According to HSE06 hybrid DFT, the RuSr₂H₆(110) surface (Fm3̄m) (t_film = 10.6 Å) has a CBM depth below vacuum of 1.7 eV.